Cd2AsI [Pmma] by HSE06+D3 -> unit-cell volume 250.3 Å³, number of formula units Z 2
HfMnZn2 [I4/mmm] by DFT (r2SCAN) -> unit-cell volume (16 atoms) 253.9 Å³
CuLa4O7 [C2/m] by r2SCAN+rVV10 -> cell volume 360.0 Å³, number of formula units Z 2
Cu4PtCo [P-3m1] by EAM (force field) -> unit cell volume 72.41 Å³, number of formula units Z 1, volume per atom 12.07 Å³
AlZn2Ag [I-4m2] by hybrid DFT (HSE06) -> cell volume 128.1 Å³, number of atoms in the cell 8
NbWGe2Si2 [Cm] by DFT (r2SCAN) -> cell volume V 177.8 Å³, number of formula units Z 2
L12 PtPd3 by DFT (r2SCAN) -> cell volume (4 atoms) 60.08 Å³
AuSr2Sb [Fm-3m] by DFT (PBE) -> unit-cell volume 496.6 Å³, number of formula units Z 4, volume per atom 31.04 Å³
Re2CeSi [Cmcm] by DFT (PBE) -> unit cell volume 282.9 Å³, number of formula units Z 4
beta-cristobalite silicon(IV) oxide [I-42d] by hybrid DFT (HSE06) -> unit cell volume 185.6 Å³, number of formula units Z 4
Cs2Sn2Cl5I [Amm2] by hybrid DFT (HSE06) -> cell volume 771.2 Å³, number of atoms in the cell 20, volume per atom 38.56 Å³
iron hemiboride [I4/mcm] by SevenNet-0 (machine-learned potential) -> unit cell volume 108.2 Å³, number of atoms in the cell 12, volume per atom 9.021 Å³